DFT results

r2SCAN gives SrCeI₄ (C2/c) a nearest neighbours (Ce–I) of 3.34 Å and a nearest neighbours (Sr–I) of 3.36 Å.
r2SCAN predicts that Nb₃TeS (P2₁/m) has a field gradient Vzz (Te) of 8.62 ×10²¹ V/m², a field gradient's asymmetry (Te) of 0.77, a field gradient Vzz (S) of 1.33 ×10²¹ V/m², a field gradient's asymmetry (S) of 0.60, a quadrupole coupling size (S) of 2.23 MHz and a highest NQR line (S) of 1.18 MHz.